First-principles data

C14H24F4N4Ti (#2)
functional: r2SCAN+rVV10 shifted to the HSE06 gap
refractive index n (λ → ∞): 1.69
high-frequency dielectric constant ε∞: 2.87
refractive index at 589 nm: 1.73
birefringence Δn at long wavelengths: 0.195
birefringence (λ = 589 nm): 0.237
reciprocal dispersive power: 23

CdCs3Ge2Br9 (#164)
functional: r2SCAN+rVV10 shifted to the HSE06 gap
refractive index n (λ → ∞): 2.26
high-frequency dielectric constant ε∞: 5.11
refractive index at 589 nm: 2.70
birefringence Δn at long wavelengths: 0.009
birefringence (λ = 589 nm): 0.307
lowest photon energy with direct absorption coefficient α_dir ≥ 1 μm⁻¹: 2.12 eV

MoRb2As2O9 (#2)
functional: r2SCAN shifted to the HSE06 gap
refractive index n (λ → ∞): 1.76
high-frequency dielectric constant ε∞: 3.09
refractive index at 589 nm: 1.79
birefringence Δn at long wavelengths: 0.111
birefringence (λ = 589 nm): 0.122
reciprocal dispersive power: 30

NpBa2TlF8 (#119)
functional: r2SCAN shifted to the HSE06 gap
refractive index n (λ → ∞): 1.61
high-frequency dielectric constant ε∞: 2.59
refractive index at 589 nm: 1.63
birefringence Δn at long wavelengths: 0.010
birefringence (λ = 589 nm): 0.013
reciprocal dispersive power: 46

SnCaO3 (#74)
functional: r2SCAN shifted to the HSE06 gap
refractive index n (λ → ∞): 1.91
high-frequency dielectric constant ε∞: 3.65
refractive index at 589 nm: 1.95
birefringence Δn at long wavelengths: 0.027
birefringence (λ = 589 nm): 0.027
reciprocal dispersive power: 35

UNaBr4 (#12)
functional: r2SCAN+rVV10 shifted to the HSE06 gap
refractive index n (λ → ∞): 1.85
high-frequency dielectric constant ε∞: 3.43
refractive index at 589 nm: 2.05
birefringence Δn at long wavelengths: 0.106
birefringence (λ = 589 nm): 0.378
lowest photon energy with direct absorption coefficient α_dir ≥ 1 μm⁻¹: 2.03 eV

TmNd3Tl4S8 (#166)
functional: r2SCAN+rVV10 shifted to the HSE06 gap
refractive index n (λ → ∞): 2.59
high-frequency dielectric constant ε∞: 6.70
refractive index at 589 nm: 2.78
birefringence Δn at long wavelengths: 0.045
birefringence (λ = 589 nm): 0.062
lowest photon energy with direct absorption coefficient α_dir ≥ 1 μm⁻¹: 2.96 eV

PbSeCl (#12)
functional: r2SCAN+rVV10 shifted to the HSE06 gap
refractive index n (λ → ∞): 2.60
high-frequency dielectric constant ε∞: 6.74
refractive index at 589 nm: 2.97
birefringence Δn at long wavelengths: 0.249
birefringence (λ = 589 nm): 0.405
lowest photon energy with direct absorption coefficient α_dir ≥ 1 μm⁻¹: 1.78 eV

MnCrI4 (C2/m)
functional: r2SCAN+U+rVV10 shifted to the HSE06 gap
refractive index n (λ → ∞): 2.20
high-frequency dielectric constant ε∞: 4.82
refractive index at 589 nm: 2.30
birefringence Δn at long wavelengths: 0.106
birefringence (λ = 589 nm): 0.355
lowest photon energy with direct absorption coefficient α_dir ≥ 1 μm⁻¹: 1.83 eV

BiMg2CaP (#156)
functional: r2SCAN+rVV10 shifted to the HSE06 gap
refractive index n (λ → ∞): 3.04
high-frequency dielectric constant ε∞: 9.22
refractive index at 589 nm: 3.82
birefringence Δn at long wavelengths: 0.089
birefringence (λ = 589 nm): 0.155
lowest photon energy with direct absorption coefficient α_dir ≥ 1 μm⁻¹: 1.82 eV

PbOsCl6 (C2/c)
functional: r2SCAN+rVV10 shifted to the HSE06 gap
refractive index n (λ → ∞): 2.26
high-frequency dielectric constant ε∞: 5.13
refractive index at 589 nm: 2.28
birefringence Δn at long wavelengths: 0.105
birefringence (λ = 589 nm): 0.549
lowest photon energy with direct absorption coefficient α_dir ≥ 1 μm⁻¹: 1.71 eV

K2PtC6N6 (#162)
functional: r2SCAN shifted to the HSE06 gap
refractive index n (λ → ∞): 1.56
high-frequency dielectric constant ε∞: 2.44
refractive index at 589 nm: 1.58
birefringence Δn at long wavelengths: 0.008
birefringence (λ = 589 nm): 0.009
reciprocal dispersive power: 45
experiment: K2PtC6N6 (phase not stated): refractive index 1.491 (single crystal, least principal value)

In2CdSrCl6 (#99)
functional: r2SCAN+rVV10 shifted to the HSE06 gap
refractive index n (λ → ∞): 1.86
high-frequency dielectric constant ε∞: 3.44
refractive index at 589 nm: 1.91
birefringence Δn at long wavelengths: 0.024
birefringence (λ = 589 nm): 0.025
reciprocal dispersive power: 22

KHo(SO4)2·H2O (#14)
functional: r2SCAN shifted to the HSE06 gap
refractive index n (λ → ∞): 1.60
high-frequency dielectric constant ε∞: 2.55
refractive index at 589 nm: 1.61
birefringence Δn at long wavelengths: 0.020
birefringence (λ = 589 nm): 0.021
reciprocal dispersive power: 79
experiment: refractive index 1.579 (single crystal, at 488 nm, middle principal value, 298 K)

CrMg30CaO32 (#123)
functional: r2SCAN+U shifted to the HSE06 gap
refractive index n (λ → ∞): 1.70
high-frequency dielectric constant ε∞: 2.89
refractive index at 589 nm: 1.72
birefringence Δn at long wavelengths: 0.001
birefringence (λ = 589 nm): 0.002
reciprocal dispersive power: 63

NaLiUF6 (P42nm)
functional: r2SCAN+U shifted to the HSE06 gap
refractive index n (λ → ∞): 1.48
high-frequency dielectric constant ε∞: 2.20
refractive index at 589 nm: 1.49
birefringence Δn at long wavelengths: 0.027
birefringence (λ = 589 nm): 0.028
reciprocal dispersive power: 67

Na3Li3HgCl8 (R-3m)
functional: r2SCAN shifted to the HSE06 gap
refractive index n (λ → ∞): 1.72
high-frequency dielectric constant ε∞: 2.96
refractive index at 589 nm: 1.75
birefringence Δn at long wavelengths: 0.015
birefringence (λ = 589 nm): 0.017
reciprocal dispersive power: 35

CeK2I4Cl2 (#12)
functional: r2SCAN+rVV10 shifted to the HSE06 gap
refractive index n (λ → ∞): 2.01
high-frequency dielectric constant ε∞: 4.05
refractive index at 589 nm: 2.34
birefringence Δn at long wavelengths: 0.173
birefringence (λ = 589 nm): 0.468
lowest photon energy with direct absorption coefficient α_dir ≥ 1 μm⁻¹: 2.11 eV

Bi2Ag2NaCs3 (#6)
functional: r2SCAN shifted to the HSE06 gap+SOC
refractive index n (λ → ∞): 2.95
high-frequency dielectric constant ε∞: 8.73
refractive index at 589 nm: 3.56
birefringence Δn at long wavelengths: 0.466
birefringence (λ = 589 nm): 0.974
lowest photon energy with direct absorption coefficient α_dir ≥ 1 μm⁻¹: 1.22 eV

Cs2Rb2BeSb2 (R-3m)
functional: r2SCAN+rVV10 shifted to the HSE06 gap
refractive index n (λ → ∞): 2.27
high-frequency dielectric constant ε∞: 5.17
refractive index at 589 nm: 2.83
birefringence Δn at long wavelengths: 0.373
birefringence (λ = 589 nm): 0.910
lowest photon energy with direct absorption coefficient α_dir ≥ 1 μm⁻¹: 2.10 eV

CaPbBr4 (C2/m)
functional: r2SCAN+rVV10 shifted to the HSE06 gap
refractive index n (λ → ∞): 2.00
high-frequency dielectric constant ε∞: 4.00
refractive index at 589 nm: 2.07
birefringence Δn at long wavelengths: 0.088
birefringence (λ = 589 nm): 0.099
reciprocal dispersive power: 19

ScBiBr6 (#5)
functional: r2SCAN shifted to the HSE06 gap+SOC
refractive index n (λ → ∞): 2.15
high-frequency dielectric constant ε∞: 4.61
refractive index at 589 nm: 2.27
birefringence Δn at long wavelengths: 0.097
birefringence (λ = 589 nm): 0.127
reciprocal dispersive power: 11

V3TiO8 (#1)
functional: r2SCAN+U shifted to the HSE06 gap
refractive index n (λ → ∞): 2.35
high-frequency dielectric constant ε∞: 5.53
refractive index at 589 nm: 2.59
birefringence Δn at long wavelengths: 0.242
birefringence (λ = 589 nm): 0.348
lowest photon energy with direct absorption coefficient α_dir ≥ 1 μm⁻¹: 2.37 eV

VLa3SrO8 (#63)
functional: r2SCAN shifted to the HSE06 gap
refractive index n (λ → ∞): 1.97
high-frequency dielectric constant ε∞: 3.88
refractive index at 589 nm: 2.01
birefringence Δn at long wavelengths: 0.025
birefringence (λ = 589 nm): 0.027
reciprocal dispersive power: 32

C15H11IO4 (#2)
functional: r2SCAN+rVV10 shifted to the HSE06 gap
refractive index n (λ → ∞): 1.85
high-frequency dielectric constant ε∞: 3.41
refractive index at 589 nm: 1.92
birefringence Δn at long wavelengths: 0.222
birefringence (λ = 589 nm): 0.273
reciprocal dispersive power: 15

Cu2P8Se3I2 (#57)
functional: r2SCAN+rVV10 shifted to the HSE06 gap
refractive index n (λ → ∞): 2.63
high-frequency dielectric constant ε∞: 6.94
refractive index at 589 nm: 2.91
birefringence Δn at long wavelengths: 0.087
birefringence (λ = 589 nm): 0.141
lowest photon energy with direct absorption coefficient α_dir ≥ 1 μm⁻¹: 2.35 eV

(NH4)2CrF5·6H2O (#165)
functional: r2SCAN+U+rVV10 shifted to the HSE06 gap
refractive index n (λ → ∞): 1.45
high-frequency dielectric constant ε∞: 2.11
refractive index at 589 nm: 1.46
birefringence Δn at long wavelengths: 0.021
birefringence (λ = 589 nm): 0.021
reciprocal dispersive power: 79

Zn(H2PO4)2·2H2O (#14)
functional: r2SCAN+rVV10 shifted to the HSE06 gap
refractive index n (λ → ∞): 1.57
high-frequency dielectric constant ε∞: 2.45
refractive index at 589 nm: 1.57
birefringence Δn at long wavelengths: 0.048
birefringence (λ = 589 nm): 0.049
reciprocal dispersive power: 88

HgCa3F8 (#221)
functional: r2SCAN shifted to the HSE06 gap
refractive index n (λ → ∞): 1.54
high-frequency dielectric constant ε∞: 2.36
refractive index at 589 nm: 1.55
reciprocal dispersive power: 68
lowest photon energy with direct absorption coefficient α_dir ≥ 1 μm⁻¹: 6.44 eV
calculated absorption edge offset above Eg: 1.10 eV

Sr2Ba3As3 (#193)
functional: r2SCAN+rVV10 shifted to the HSE06 gap
refractive index n (λ → ∞): 3.09
high-frequency dielectric constant ε∞: 9.52
refractive index at 589 nm: 3.79
birefringence Δn at long wavelengths: 0.113
birefringence (λ = 589 nm): 0.145
lowest photon energy with direct absorption coefficient α_dir ≥ 1 μm⁻¹: 1.06 eV

(O2)Bi2F6 (Cmce)
functional: r2SCAN+rVV10 shifted to the HSE06 gap
refractive index n (λ → ∞): 1.69
high-frequency dielectric constant ε∞: 2.87
refractive index at 589 nm: 1.72
birefringence Δn at long wavelengths: 0.099
birefringence (λ = 589 nm): 0.106
reciprocal dispersive power: 33

BeNa2GeTe4 (#82)
functional: r2SCAN+rVV10 shifted to the HSE06 gap
refractive index n (λ → ∞): 2.63
high-frequency dielectric constant ε∞: 6.94
refractive index at 589 nm: 3.07
birefringence Δn at long wavelengths: 0.127
birefringence (λ = 589 nm): 0.111
lowest photon energy with direct absorption coefficient α_dir ≥ 1 μm⁻¹: 2.31 eV